Computed values

At the r2SCAN+rVV10 level, amorphous GeS (atomic ratio Ge:S = 29:71) (remark: a learned potential made the glass) shows a harmonic c_V at 500 K of 0.541 J g⁻¹ K⁻¹ and a harmonic c_V at 600 K of 0.549 J g⁻¹ K⁻¹.